Calculated properties

r2SCAN+rVV10 gives Cu2As2Se5 in C2/m, no. 12 an interband part of Im ε(ω) at a photon energy of 0.5 eV of 11, an interband part of Im ε(ω) at a photon energy of 0.75 eV of 8.6, an interband part of Im ε(ω) at a photon energy of 1 eV of 8.8, an interband part of Im ε(ω) at a photon energy of 1.25 eV of 8.1, an interband part of Im ε(ω) at a photon energy of 1.5 eV of 9.1 and an interband part of Im ε(ω) at a photon energy of 2 eV of 8.4.
r2SCAN meta-GGA predicts that Zr4RhCu in I422, no. 97 has an interband part of Im ε(ω) at a photon energy of 3 eV of 15 and an interband part of Im ε(ω) at a photon energy of 5 eV of 9.1.
r2SCAN meta-GGA gives RuIrZnSn in F-43m, no. 216 an interband part of Im ε(ω) at a photon energy of 3 eV of 9.0 and an interband part of Im ε(ω) at a photon energy of 5 eV of 5.7.
r2SCAN meta-GGA predicts that Y2IrAl in P21/m has an interband part of Im ε(ω) at a photon energy of 0.5 eV of 70, an interband part of Im ε(ω) at a photon energy of 0.75 eV of 57, an interband part of Im ε(ω) at a photon energy of 1 eV of 43, an interband part of Im ε(ω) at a photon energy of 1.25 eV of 31, an interband part of Im ε(ω) at a photon energy of 1.5 eV of 25 and an interband part of Im ε(ω) at a photon energy of 2 eV of 13.